CuAuAl2S4 (I-42m) by r²SCAN shifted to the HSE06 gap → refractive index at long wavelengths 2.46, electronic permittivity 6.04, refractive index at 589 nm 2.65, birefringence at long wavelengths 0.073, birefringence at 589 nm 0.009, onset of direct absorption at 1 per μm 2.18 eV
CrZn3Se4 (P-43m), spins alternating (111) planes by DFT-PBEsol → density 5.259 g/cm³, mean distance to the nearest neighbour 2.477 Å
GaCd<sub>2</sub>AgS<sub>4</sub> (I-42m), Ga vacancy defect (Vac<sub>Ga</sub>) by r²SCAN with HSE06 band edges (remark: further charges may be stable) → transition level above valence band (+3/+2) 0.21 eV, transition level below conduction band (+3/+2) 1.89 eV, transition level above valence band (+2/+1) 0.40 eV, transition level below conduction band (+2/+1) 1.71 eV, transition level above valence band (+1/0) 0.68 eV, transition level below conduction band (+1/0) 1.42 eV
CsSF<sub>5</sub> (P2<sub>1</sub>/m) by DFT-r2SCAN → nearest neighbours (S–F) 1.61 Å, nearest neighbours (Cs–F) 3.12 Å
Ag<sub>7</sub>YF<sub>12</sub> (P-1) by DFT-r2SCAN → volume 15 Å³ per atom
Ac<sub>2</sub>TeS<sub>2</sub> (P-3m1) by r²SCAN+rVV10 → electron mass (in the ab plane) 0.57 m_e, electron mass (along c) 0.71 m_e
InCuHo (P-62m) by DFT-r2SCAN → mean on site force constant (Ho) 97 N/m, mean on site force constant (Cu) 72 N/m, mean on site force constant (In) 100 N/m
MnCuCsBr<sub>6</sub> (P1) by DFT-HSE06 → calculated band gap 1.3 eV
NaO<sub>2</sub>Br (C2/c) by DFT-PBEsol → static dielectric constant 6
VMnAs2 (Pnnm) by DFT-r2SCAN → volume 17 Å³ per atom
Mo<sub>2</sub>Si (I4/mcm), strained +1.8% in shear between [100] and [001] by DFT-PBEsol (remark: without LO-TO splitting) → highest zone-center phonon 483 cm⁻¹
Zr<sub>3</sub>GeO (Cmcm) by DFT-r2SCAN → mean on site force constant (Zr) 181 N/m, mean on site force constant (Ge) 173 N/m, mean on site force constant (O) 129 N/m
CuCo<sub>3</sub>La<sub>6</sub> (P2<sub>1</sub>/m) by DFT-r2SCAN → formation energy 0.0 eV per atom
ordered ScHf<sub>0.5</sub>Ti<sub>1.5</sub>N<sub>3</sub> (C2/m) by DFT-r2SCAN → interband ε2 (0.5 eV) 46, interband ε2 (0.75 eV) 15, interband ε2 (1 eV) 19, interband ε2 (1.25 eV) 7.7, interband ε2 (1.5 eV) 4.7, interband ε2 (2 eV) 2.6
AlMg<sub>2</sub>Ge (P2<sub>1</sub>/m) by DFT-r2SCAN → absorption of a small sphere in water (400 to 700 nm) 7.6 μm²/μm³, absorption of a small sphere in water (700 to 1350 nm) 3.4 μm²/μm³
PtCr<sub>3</sub>N (P-4m2) by DFT-r2SCAN → bulk modulus 166 GPa
neodymium nickel boride (Nd₂NiB₁₀) (Pbam) by DFT-r2SCAN → formation energy -0.6 eV per atom
palladium diphosphide (PdP<sub>2</sub>) (Pa-3) by DFT-r2SCAN → calculated smallest direct gap 0.857 eV
Ba<sub>3</sub>O<sub>8</sub> (P2<sub>1</sub>/m) by DFT-r2SCAN → shear modulus 15 GPa, Young's modulus 40 GPa
Be<sub>4</sub>HgI<sub>10</sub> (C2/m) by a fit to the RPA's screening (on r²SCAN's bands) → inverse range of the screening 1.12 Å⁻¹
MgIn<sub>2</sub>B<sub>2</sub>O<sub>6</sub> (P-1) by DFT-r2SCAN → electron effective mass 0.85 electron masses
Sc_Ti at the TiSi(111)/Si(001) interface, 1.12×10¹⁴/cm² by DFT-r2SCAN (remark: an idealized interface; this method failed its lab check) → segregation energy (from the interior of TiSi) -0.70 eV, shift of the electron barrier (doped less clean) 0.01 eV
F-43m BAs(110) on Pm-3m Ca3BiN(110) by r²SCAN+rVV10 → work of separation 0.738 J/m², shortest distance across 2.98 Å
Cd3Cr9TeS15 (P1), (100) surface by DFT-r2SCAN (remark: may be polar) → surface energy 0.8 J/m²